Compound  Symmetry  Method  Result
Mg2CdSnS4  #160  DFT (PBEsol)  c13 53.15 GPa; c33 124.5 GPa; c44 40.84 GPa; Voigt-Reuss-Hill Poisson ratio ν_VRH 0.287; polycrystalline longitudinal sound velocity 5.362 km/s; polycrystalline transverse sound velocity 2.931 km/s
ScZn3GaO6  R3m  DFT (PBEsol)  c13 113.5 GPa; c33 263.8 GPa; c44 46.12 GPa; Voigt-Reuss-Hill Poisson ratio ν_VRH 0.350; polycrystalline longitudinal sound velocity 6.666 km/s; polycrystalline transverse sound velocity 3.198 km/s
CdZn5Se2Te4  #156  DFT (PBEsol)  c13 30.61 GPa; c33 101.5 GPa; c44 18.16 GPa; Voigt-Reuss-Hill Poisson ratio ν_VRH 0.313; polycrystalline longitudinal sound velocity 3.791 km/s; polycrystalline transverse sound velocity 1.978 km/s
SrCoNi3O8  #166  DFT (PBEsol)  c13 42.52 GPa; c33 118.8 GPa; c44 21.51 GPa; maximum atom-resolved spin moment 0.226 Bohr magnetons; Voigt-Reuss-Hill Poisson ratio ν_VRH 0.315; polycrystalline longitudinal sound velocity 5.711 km/s
IrPd2Zn  #139  DFT (PBEsol)  c13 189.2 GPa; c33 303.3 GPa; c44 110.9 GPa; directionally averaged bare plasma frequency 3.993 eV; Drude plasma frequency for light polarized in the basal plane 4.450 eV; Drude plasma energy ħω_p along the c axis 2.869 eV
Mg2In2S3Te2  #164  rev-vdW-DF2  c13 13.25 GPa; c33 50.05 GPa; c44 12.56 GPa; Voigt-Reuss-Hill Poisson ratio ν_VRH 0.279
Ta2NbAu  #123  DFT (PBEsol)  c13 167.6 GPa; c33 264.2 GPa; c44 67.63 GPa; Voigt-Reuss-Hill Poisson ratio ν_VRH 0.361; polycrystalline longitudinal sound velocity 4.304 km/s; polycrystalline transverse sound velocity 2.006 km/s
Ba2LuAgO4  #123  DFT (PBEsol)  c13 32.04 GPa; c33 215.0 GPa; c44 2.86 GPa; Voigt-Reuss-Hill Poisson ratio ν_VRH 0.372
ordered AlAs0.75Sb0.25  #115  DFT (PBEsol)  c13 50.30 GPa; c33 98.29 GPa; c44 46.11 GPa; Voigt-Reuss-Hill Poisson ratio ν_VRH 0.271; theoretical Vickers hardness (Hv, empirical model) 5.450 GPa; polycrystalline longitudinal sound velocity 5.441 km/s